DFT results

HSE06@PBE run on antifluorite sodium telluride, uniaxially strained by -0.8% along [110] finished: calculated bandgap = 2.8 eV
optB88-vdW run on ordered Cd₀.₅Zn₀.₅Se [R3m] finished: formation energy from the elements = -0.6 eV/atom